First-principles data

We ran DFT-r2SCAN on BaNd2Ir2H12Te in P21/m (remark: 4f moments left out) and found that its net spin moment is 0.00 Bohr magnetons per atom. When Tc2YbO8 in P-3m1, #164 is calculated with r2SCAN+rVV10, the net spin moment is 0.00 Bohr magnetons per atom. We ran DFT-r2SCAN on Au8Ge7P9 in Pc, #7 and found that its net spin moment is 0.00 Bohr magnetons per atom. We ran DFT-r2SCAN on the (10-11) surface plane of Al3Fe8 in R-3m, #166 (10.3 Å thick) and found that its net spin moment is 1.80 Bohr magnetons per atom.